With r2SCAN+rVV10, we obtain for cubic Al(110) on top of hexagonal YSF(10-10) (remark: this method failed a lab check: work of separation) an ideal work of separation (W_sep) of 0.467 J m⁻².

With r2SCAN+rVV10, we obtain for B-terminated aluminium diboride-type AlB2(10−14) covered by Al(001) a separation work of 2.24 J m⁻², an adhesion work (no more than twice the surface energy of the metal) of 2.24 J m⁻², a wetting angle of 29 degrees and a metal–substrate distance of 1.49 Å.

With r2SCAN+rVV10, we obtain for anti-CdI2-type Ta2C(0001) covered by Co(0001) (remark: this method failed its lab check) a separation work of 5.36 J m⁻², an adhesion work (no more than twice the surface energy of the metal) of 5.10 J m⁻² and a wetting angle of 0 degrees.

With r2SCAN+rVV10, we obtain for tetragonal Ba2Nb5O9(001) on top of cubic BAs(100) (remark: this method failed a lab check: work of separation) an ideal work of separation (W_sep) of 1.04 J m⁻².

With r2SCAN+rVV10, we obtain for orthorhombic Li2PdO2(001) on top of hexagonal YCuO2(10-10) an ideal work of separation (W_sep) of 0.74 J m⁻², a shortest interatomic distance across the interface of 1.88 Å and a dipole potential step across the interface of -1.08 eV.

Calculations on Cr(110) on ZrSiO4(101) (zircon structure) with r2SCAN+rVV10 (remark: this method failed a lab check: a work of adhesion's change between two substrates) yield a separation work of 1.47 J m⁻², an adhesion work (no more than twice the surface energy of the metal) of 1.47 J m⁻² and a wetting angle of 122 degrees.

Calculations on Al(001) on V-ended V2AlC(0001) (211 MAX structure) with r2SCAN+rVV10 (remark: this method failed its lab check) yield a separation work of 4.34 J m⁻², an adhesion work (no more than twice the surface energy of the metal) of 2.39 J m⁻² and a wetting angle of 0 degrees.

Calculations on cubic ZrRu(110) on top of cubic HfN(100), lattice match 2 with r2SCAN+rVV10 yield an ideal work of separation (W_sep) of 3.22 J m⁻², a shortest interatomic distance across the interface of 2.59 Å and a contact potential difference Φ(ZrRu) − Φ(HfN) of 2.10 eV.